Simulation summary

When BaPd₂Bi (space group Pmmn) is calculated with r2SCAN+rVV10, the mean Bader basin volume (Ba) is 28.1 Å³, the mean Bader basin volume (Pd) is 23.0 Å³ and the mean Bader basin volume (Bi) is 31.1 Å³. We ran DD-RSH-CAM on CsLi₂As (space group Pmmn) (at the lattice parameters of CsLi₂Sb) and found that its calculated band gap is 1.34 eV. We ran hybrid DFT (HSE06) on the Hᵢ–V_{F} complex in fluorite CaF₂ (remark: the atom fills the vacancy; shallow levels aren't counted) and found that its lowest stable charge is 0 e. We ran r2SCAN+rVV10 shifted to the HSE06 gap on C₁₄H₆N₄O₇ (space group P2₁) and found that its refractive index at long wavelengths is 1.91, its electronic permittivity is 3.65, its refractive index at 589 nm is 2.04, its birefringence at long wavelengths is 0.375, its birefringence at 589 nm is 0.468 and its onset of direct absorption at 1 per μm is 2.51 eV. When the Sn_{Pt} defect in Pt₂SnS₆ (space group C2/m) (at the allowed chemical potentials that minimize its formation energy) is calculated with r2SCAN+rVV10 with HSE06 band edges, the formation energy with Fermi level at valence band top (charge 0) is 0.15 eV. We ran DFT (r2SCAN) on LiCe₃S₄ (space group Pm-3m) and found that its mean Bader charge (Li) is 0.92 e, its mean Bader charge (Ce) is 1.67 e and its mean Bader charge (S) is -1.48 e. We ran DFT (PBEsol) on Ti₃Pt (space group Pm-3n) ((111)-plane biaxial strain: +2%, cell clamped out of plane) (remark: without LO-TO splitting) and found that its highest zone-center phonon is 296 cm⁻¹. When SnGeTe2 (space group Pm) is calculated with r2SCAN+rVV10, the formation energy is -0.14 eV per atom. When ordered Rb₀.₃₇₅K₀.₆₂₅H (space group R-3m) (calculated at 300 K) is calculated with DFT (r2SCAN), the lattice thermal conductivity is 2.1 W/(m K), the isotopically pure lattice thermal conductivity is 2.1 W/(m K), the lattice thermal conductivity in 100 nm grains is 1.6 W/(m K), the lattice thermal diffusivity is 1.6 mm²/s, the isochoric heat capacity is 1.30 MJ/(m³ K) and the heat capacity weighted anharmonic linewidth percent of frequency is 7.3. When Magnéli phase Ti₄O₇ is calculated with PBE+D3, the formation energy is -3.00 eV per atom. As measured, Ti4O7 (P-1) has a formation enthalpy of -3389.6 kJ/mol (298 K). We ran DFT (r2SCAN) on AgPd₄Se₈ (space group F-43m) and found that its reflectance (450 nm) is 49 %, its reflectance (550 nm) is 52 %, its reflectance (633 nm) is 53 % and its reflectance (650 nm) is 52 %. We ran DFT (r2SCAN) on Pd₆SiSb₂ (space group P-62m) (remark: metallic, and in good metals electrons carry most of the heat) and found that its bulk over shear modulus is 4.97, its longitudinal sound speed is 4.20 km/s, its transverse sound speed is 1.67 km/s, its mean sound speed is 1.90 km/s, its Debye temperature is 222 K and its minimum lattice thermal conductivity is 0.65 W/(m K). When a (100) slab of ZrAgAl (t ≈ 11 Å, outermost Ag atoms replaced with Pd) is calculated with mBEEF, the density of states within about 0.2 eV of the Fermi level is 0.671 states/eV per atom. We ran MACE-MPA-0 (machine-learned potential) on Mg₆SSe₄Te (space group P3m1) and found that its lowest optical phonon at the zone centre (negative if imaginary) is 28.78 cm⁻¹. We ran r2SCAN+rVV10 with HSE06 band edges on Eu on Bi's site in rhombohedral BiI3 (space group R-3) (in equilibrium with the phases into which the crystal would decompose) (remark: further charges may be stable) and found that its formation energy with Fermi level in mid gap is 0.52 eV. We ran DFT (r2SCAN) on CaAu₆Sn₂ (space group P4/mmm) and found that its formation energy is -0.22 eV per atom. When KAgTeCl₆ (space group P312) is calculated with hybrid DFT (HSE06), the calculated band gap is 3.66 eV. We ran r2SCAN+rVV10 on La₂SnSe₅ (space group Pbam) and found that its elastic constant (C44) is 46.6 GPa, its elastic constant (C55) is 39.8 GPa and its elastic constant (C66) is 25.4 GPa. We ran rev-vdW-DF2 on SnTe₃ (space group Pmmn) and found that its density of states within about 0.2 eV of the Fermi level is 0.601 states/eV per atom. We ran r2SCAN+U on TaWO₅ (space group P2₁/c) and found that its largest atomic moment is 0.38 μB and its magnetisation is 0.00 T. We ran DFT (r2SCAN) on Zr₇CN₈ (space group P-1) and found that its magnetic moment is 0.00 μB per atom. When Y₅Fe₂Zn (space group I4/mcm) is calculated with DFT (r2SCAN), the largest spin moment within a sphere is 2.55 μB and the best other order less best altermagnet is -94 meV per magnetic atom. When the (001) Pd₂SnBi surface (space group Pmmn) is calculated with r2SCAN+rVV10, the work function is 4.39 eV. When NaMgIn₂Br₅ (space group Cmc2₁) is calculated with r2SCAN+rVV10, the field gradient Vzz (Na) is -1.06 ×10²¹ V/m², the field gradient's asymmetry (Na) is 0.29, the quadrupole coupling size (Na) is 2.65 MHz, the highest NQR line (Na) is 1.35 MHz, the field gradient Vzz (Mg) is 0.22 ×10²¹ V/m² and the field gradient's asymmetry (Mg) is 0.93. When Nd₂Re₃B₆ (space group C2/c) is calculated with DFT (r2SCAN), the shear modulus is 129 GPa, the Young's modulus is 324 GPa, the Poisson ratio is 0.26, the density is 11.1 g/cm³, the hydrostatic bulk modulus is 225 GPa and the universal anisotropy index is 0.12. We ran r2SCAN+U+rVV10 on Cu2SbBr6 (space group C2/m) and found that its magnetisation is 0.044 T and its spin polarisation at Fermi level is -76 %. We ran DFT (r2SCAN) on Na₆OTe₂ (space group P-3m1) and found that its bulk modulus is 27 GPa. We ran DFT (r2SCAN) on CoNi₂PdAl₄ (space group R-3m) and found that its plasma frequency is 4.66 eV, its rms Fermi velocity is 5.06 ×10⁵ m/s, its resistivity times mean free path is 13.3 ×10⁻¹⁶ Ω m², its lowest plasma frequency is 3.66 eV, its highest plasma frequency is 5.08 eV and its resistivity times mean free path along best axis is 11.4 ×10⁻¹⁶ Ω m². We ran DFT (PBEsol) on BeMg₃Se₄ (space group I-42m) and found that its elastic Debye temperature is 280.5 K. We ran r2SCAN+rVV10 on B₂SeS₂ (space group C2/c) and found that its volume is 16.5 Å³ per atom. When Ti₇VN₈ (space group Fm-3m) is calculated with DFT (r2SCAN), the Curie temperature is 396 K, the mean field temperature is 495 K, the Curie Weiss temperature is 495 K and the magnon bandwidth is 286 meV. We ran rSCAN on CsK₂I₃ (space group P-3m1) and found that its formation energy is -1.80 eV per atom.